compound, space group, method, result
rhombohedral BiFeO3, R3c, hybrid DFT (HSE06), "conventional cell volume (hexagonal axes, 30 atoms) 376.6 Å³"
Rh7Ga, Fm-3m, PET-OMat-S (machine-learned potential), unit-cell volume (Z = 4) 449.5 Å³
La2O2Se, P-3m1, DFT-PBEsol, cell volume V (5 atoms) 100.5 Å³
Ba2BN2Cl, R-3m, DFT (r2SCAN), unit cell volume (hexagonal axes) 438.5 Å³; number of atoms in the cell 18; volume per atom 24.36 Å³